Q: What does LAK give for RuPtAl2 in P4/mmm?
A: The heat of formation is -1.03 eV atom⁻¹.

Q: What does r2SCAN give for a disordered solid solution of Co₀.₅Zn₀.₅Pt in P4/mmm?
A: The heat of formation is -0.35 eV atom⁻¹.

Task: estimate the TM result for A15 Mo3Ge in Pm-3n.
Answer: heat of formation -0.25 eV atom⁻¹
Measurements on it find a formation enthalpy of -21 kJ/mol, or -0.0544 eV/atom.

Task: estimate the HSE06 result for CsKCd2As2 in P3m1 (remark: doubtful: it includes the strain energy of another functional's geometry).
Answer: heat of formation -0.41 eV atom⁻¹

Task: estimate the r2SCAN result for La₃Mg₂Ga in Cmmm.
Answer: heat of formation -0.29 eV atom⁻¹

Task: estimate the r2SCAN result for NiPd₄Ag₂ in Cmmm.
Answer: heat of formation -0.01 eV atom⁻¹

Q: What does RPA@r2SCAN give for Nb₃TiN₃ in Immm?
A: The heat of formation is -1.16 eV atom⁻¹.

Task: estimate the r2SCAN result for HfZrPdAu in P4mm.
Answer: heat of formation -0.63 eV atom⁻¹